r²SCAN predicts that a (100) slab of Ga₃PAs₂ (Imm2, orthorhombic) (3.9 Å slab) has a surface EA of 3.6 eV.
r²SCAN predicts that a (010) slab of BiSbSTe₂ (Pm, monoclinic) (14.7 Å slab) has a surface EA of 4.3 eV.
r²SCAN predicts that a (10-10) slab of 6H-ZnS (P6₃mc, hexagonal) (4.4 Å slab) has a surface EA of 4.0 eV. When ZnS (cubic, F-43m) is measured, the surface electron affinity is 3.9 eV (298 K).
HSE06 gives a slab cut parallel to the (010) plane of Y₃Sc₂InN₆ (~7 Å thick ({110} of the parent tetragonal lattice)) an EA of 2.1 eV.